Computed values

Task: estimate the DFT (PBEsol) result for AuFeNiPd3 (Pmmm) (superlattice period 1 + 1).
Answer: mean bond length at the Ni site for 12-fold coordination 2.679 angstrom